{"compound": "orthorhombic Sr3Al2Ge2", "space_group": "Immm", "method": "HSE06+SOC", "ratio of a-axis electrical conductivity to relaxation time at 300 K without doping [×10¹⁸ per Ω m s]": 200, "ratio of a-axis electrical conductivity to relaxation time at 600 K without doping [×10¹⁸ per Ω m s]": 190, "ratio of a-axis electrical conductivity to relaxation time at 900 K without doping [×10¹⁸ per Ω m s]": 190, "conductivity-to-relaxation-time ratio (undoped, b direction, 300 K) [×10¹⁸ per Ω m s]": 170, "conductivity-to-relaxation-time ratio (undoped, b direction, 600 K) [×10¹⁸ per Ω m s]": 170, "conductivity-to-relaxation-time ratio (undoped, b direction, 900 K) [×10¹⁸ per Ω m s]": 170}
{"compound": "monoclinic Co2PdNb4Se12", "space_group": "C2/m", "method": "r²SCAN+SOC", "remark": "The undoped crystal's own electrons and holes change the coefficient by 10 μV/K or more up to 10²⁰ per cm³ at 300 K, up to 10²¹ at 600 K and up to 10²¹ at 900 K, and the second set's often at heavier doping and lower temperature too. Those values, of which some even have their sign reversed, hang on the overlap, and on giving electrons and holes the same relaxation time. r2SCAN can close a real gap", "intrinsic electrical conductivity divided by the relaxation time at 600 K [×10¹⁸ per Ω m s]": 21, "intrinsic electrical conductivity divided by the relaxation time at 900 K [×10¹⁸ per Ω m s]": 23}
{"compound": "tetragonal Ag4SiO4", "space_group": "P4_2/n", "method": "HSE06+SOC", "ratio of a-axis electrical conductivity to relaxation time at 900 K without doping [×10¹⁸ per Ω m s]": 7.9e-05, "σc/τ (undoped, 900 K) [×10¹⁸ per Ω m s]": 5.4e-05}
{"compound": "orthorhombic Rb2P3", "space_group": "Fmmm", "method": "r²SCAN+SOC", "remark": "The undoped crystal's own electrons and holes change the coefficient by 10 μV/K or more up to 10¹⁸ per cm³ at 900 K, and the second set's often at heavier doping and lower temperature too. Those values hang on the gap, and on giving electrons and holes the same relaxation time. r2SCAN usually makes a gap too narrow. HSE06 gives these bands a gap of 1.35 eV", "ratio of a-axis electrical conductivity to relaxation time at 600 K without doping [×10¹⁸ per Ω m s]": 0.00021, "ratio of a-axis electrical conductivity to relaxation time at 900 K without doping [×10¹⁸ per Ω m s]": 0.010, "conductivity-to-relaxation-time ratio (undoped, b direction, 600 K) [×10¹⁸ per Ω m s]": 0.00034, "conductivity-to-relaxation-time ratio (undoped, b direction, 900 K) [×10¹⁸ per Ω m s]": 0.014, "σc/τ (undoped, 600 K) [×10¹⁸ per Ω m s]": 0.00042, "σc/τ (undoped, 900 K) [×10¹⁸ per Ω m s]": 0.016}
{"compound": "β-FeP4", "space_group": "C2/c", "method": "r²SCAN+SOC", "remark": "The undoped crystal's own electrons and holes change the coefficient by 10 μV/K or more up to 10¹⁸ per cm³ at 900 K, and the second set's often at heavier doping and lower temperature too. Those values hang on the gap, and on giving electrons and holes the same relaxation time. r2SCAN usually makes a gap too narrow", "intrinsic electrical conductivity divided by the relaxation time at 600 K [×10¹⁸ per Ω m s]": 0.00033, "intrinsic electrical conductivity divided by the relaxation time at 900 K [×10¹⁸ per Ω m s]": 0.021}
{"compound": "HgAl2Se4", "space_group": "Fd-3m", "method": "r²SCAN+SOC", "remark": "The undoped crystal's own electrons and holes change the coefficient by 10 μV/K or more up to 10¹⁸ per cm³ at 900 K, and the second set's often at heavier doping and lower temperature too. Those values hang on the gap, and on giving electrons and holes the same relaxation time. r2SCAN usually makes a gap too narrow. HSE06 gives these bands a gap of 1.27 eV", "intrinsic electrical conductivity divided by the relaxation time at 600 K [×10¹⁸ per Ω m s]": 0.0020, "intrinsic electrical conductivity divided by the relaxation time at 900 K [×10¹⁸ per Ω m s]": 0.054}
{"compound": "Al2CO", "space_group": "R-3m", "method": "r²SCAN+SOC", "remark": "The undoped crystal's own electrons and holes change the coefficient by 10 μV/K or more up to 10¹⁸ per cm³ at 900 K, and the second set's often at heavier doping and lower temperature too. Those values hang on the gap, and on giving electrons and holes the same relaxation time. r2SCAN usually makes a gap too narrow. HSE06 gives these bands a gap of 1.76 eV", "intrinsic electrical conductivity divided by the relaxation time at 900 K [×10¹⁸ per Ω m s]": 0.0047}
{"compound": "hexagonal NaAuTe", "space_group": "P6_3/mmc", "method": "r²SCAN+SOC", "remark": "The undoped crystal's own electrons and holes change the coefficient by 10 μV/K or more up to 10²⁰ per cm³ at 300 K, up to 10²⁰ at 600 K and up to 10²⁰ at 900 K, and the second set's often at heavier doping and lower temperature too. Those values, of which some even have their sign reversed, hang on the overlap, and on giving electrons and holes the same relaxation time. r2SCAN can close a real gap", "ratio of a-axis electrical conductivity to relaxation time at 300 K without doping [×10¹⁸ per Ω m s]": 13, "ratio of a-axis electrical conductivity to relaxation time at 600 K without doping [×10¹⁸ per Ω m s]": 19, "ratio of a-axis electrical conductivity to relaxation time at 900 K without doping [×10¹⁸ per Ω m s]": 26, "σc/τ (undoped, 300 K) [×10¹⁸ per Ω m s]": 0.54, "σc/τ (undoped, 600 K) [×10¹⁸ per Ω m s]": 0.71, "σc/τ (undoped, 900 K) [×10¹⁸ per Ω m s]": 0.84}
{"compound": "orthorhombic SiSe", "space_group": "Cmc2_1", "method": "HSE06+SOC", "intrinsic electrical conductivity divided by the relaxation time at 600 K [×10¹⁸ per Ω m s]": 0.00036, "intrinsic electrical conductivity divided by the relaxation time at 900 K [×10¹⁸ per Ω m s]": 0.017}
{"compound": "rhombohedral TlScSe2", "space_group": "R-3m", "method": "r²SCAN+SOC", "remark": "The undoped crystal's own electrons and holes change the coefficient by 10 μV/K or more up to 10¹⁸ per cm³ at 900 K, and the second set's often at heavier doping and lower temperature too. Those values hang on the gap, and on giving electrons and holes the same relaxation time. r2SCAN usually makes a gap too narrow. HSE06 gives these bands a gap of 0.88 eV", "ratio of a-axis electrical conductivity to relaxation time at 600 K without doping [×10¹⁸ per Ω m s]": 0.0060, "ratio of a-axis electrical conductivity to relaxation time at 900 K without doping [×10¹⁸ per Ω m s]": 0.11, "σc/τ (undoped, 600 K) [×10¹⁸ per Ω m s]": 0.014, "σc/τ (undoped, 900 K) [×10¹⁸ per Ω m s]": 0.26}
{"compound": "cubic Ag3Sn2Si3P6", "space_group": "I-43m", "method": "r²SCAN+SOC", "remark": "The undoped crystal's own electrons and holes change the coefficient by 10 μV/K or more up to 10¹⁸ per cm³ at 300 K, up to 10¹⁹ at 600 K and up to 10²⁰ at 900 K, and the second set's often at heavier doping and lower temperature too. Those values, of which some even have their sign reversed, hang on the gap, and on giving electrons and holes the same relaxation time. r2SCAN usually makes a gap too narrow. HSE06 gives these bands a gap of 0.49 eV", "intrinsic electrical conductivity divided by the relaxation time at 300 K [×10¹⁸ per Ω m s]": 0.012, "intrinsic electrical conductivity divided by the relaxation time at 600 K [×10¹⁸ per Ω m s]": 0.73, "intrinsic electrical conductivity divided by the relaxation time at 900 K [×10¹⁸ per Ω m s]": 3.2}
{"compound": "DyMgIn", "space_group": "P-62m", "method": "HSE06", "intrinsic electrical conductivity divided by the relaxation time at 300 K [×10¹⁸ per Ω m s]": 74, "intrinsic electrical conductivity divided by the relaxation time at 600 K [×10¹⁸ per Ω m s]": 73, "intrinsic electrical conductivity divided by the relaxation time at 900 K [×10¹⁸ per Ω m s]": 74}
{"compound": "monoclinic ZrTi2Ni4As4", "space_group": "Pm", "method": "r²SCAN+SOC", "remark": "The undoped crystal's own electrons and holes change the coefficient by 10 μV/K or more up to 10²¹ per cm³ at 300 K, up to 10²¹ at 600 K and up to 10²¹ at 900 K, and the second set's often at heavier doping and lower temperature too. Those values, of which some even have their sign reversed, hang on the overlap, and on giving electrons and holes the same relaxation time. r2SCAN can close a real gap. HSE06 gives these bands no gap", "relaxation-time-normalized conductivity at 300 K (undoped, third-highest principal value) [×10¹⁸ per Ω m s]": 10, "relaxation-time-normalized conductivity at 600 K (undoped, third-highest principal value) [×10¹⁸ per Ω m s]": 13, "relaxation-time-normalized conductivity at 900 K (undoped, third-highest principal value) [×10¹⁸ per Ω m s]": 15}
{"compound": "orthorhombic BiRhO3", "space_group": "Pnma", "method": "HSE06+SOC", "ratio of a-axis electrical conductivity to relaxation time at 900 K without doping [×10¹⁸ per Ω m s]": 0.00077, "conductivity-to-relaxation-time ratio (undoped, b direction, 900 K) [×10¹⁸ per Ω m s]": 0.00050, "σc/τ (undoped, 900 K) [×10¹⁸ per Ω m s]": 0.00065}
{"compound": "monoclinic Pb2Te3", "space_group": "C2/c", "method": "HSE06+SOC", "intrinsic conductivity per unit relaxation time (σ/τ) along the best-conducting principal axis at T = 300 K [×10¹⁸ per Ω m s]": 0.0014, "intrinsic conductivity per unit relaxation time (σ/τ) along the best-conducting principal axis at T = 600 K [×10¹⁸ per Ω m s]": 0.22, "intrinsic conductivity per unit relaxation time (σ/τ) along the best-conducting principal axis at T = 900 K [×10¹⁸ per Ω m s]": 1.5, "electrical conductivity divided by relaxation time (undoped, second-best conducting axis, 300 K) [×10¹⁸ per Ω m s]": 0.0010, "electrical conductivity divided by relaxation time (undoped, second-best conducting axis, 600 K) [×10¹⁸ per Ω m s]": 0.19, "electrical conductivity divided by relaxation time (undoped, second-best conducting axis, 900 K) [×10¹⁸ per Ω m s]": 1.3}
{"compound": "ZnTa2N4", "space_group": "Fd-3m", "method": "r²SCAN+SOC", "remark": "The undoped crystal's own electrons and holes change the coefficient by 10 μV/K or more up to 10¹⁸ per cm³ at 600 K and up to 10¹⁹ at 900 K, and the second set's often at heavier doping and lower temperature too. Those values, of which some even have their sign reversed, hang on the gap, and on giving electrons and holes the same relaxation time. r2SCAN usually makes a gap too narrow. HSE06 gives these bands a gap of 1.10 eV", "intrinsic electrical conductivity divided by the relaxation time at 300 K [×10¹⁸ per Ω m s]": 3.8e-05, "intrinsic electrical conductivity divided by the relaxation time at 600 K [×10¹⁸ per Ω m s]": 0.024, "intrinsic electrical conductivity divided by the relaxation time at 900 K [×10¹⁸ per Ω m s]": 0.29}